Simulation summary

Calculations on a Li substitutional on Zn in 8H-SZn (P6_3mc, #186) (site 2b at 1/3 2/3 0.12) with r2SCAN with HSE06 band edges (remark: further charges may be stable) yield a transition level above valence band (0/-1) of 0.43 eV and a transition level below conduction band (0/-1) of 2.95 eV. When SZn (phase not stated) is measured, the defect level above the valence band is 150 meV (for Li, acceptor).
Calculations on a Pb vacancy defect in O4PbZr (I4_1/a, #88) with HSE06 hybrid DFT yield a transition level above valence band (+1/0) of 1.75 eV, a transition level below conduction band (+1/0) of 1.22 eV, a transition level above valence band (0/-1) of 1.95 eV and a transition level below conduction band (0/-1) of 1.02 eV.
With r2SCAN with HSE06 band edges, we obtain for a Li substitutional on C in 4H-CSi (site 2a at 0 0 0.19) (remark: further charges may be stable) a transition level above valence band (0/-1) of 2.27 eV and a transition level below conduction band (0/-1) of 0.87 eV.
With r2SCAN with HSE06 band edges, we obtain for Zn on Li's site in Li2O (Pnma) (site 4c at 0.14 0.25 0.58) a transition level above valence band (+1/-1) of 5.10 eV, a transition level below conduction band (+1/-1) of 2.39 eV, a transition level above valence band (-1/-2) of 5.82 eV, a transition level below conduction band (-1/-2) of 1.67 eV, a transition level above valence band (-2/-3) of 6.17 eV and a transition level below conduction band (-2/-3) of 1.32 eV.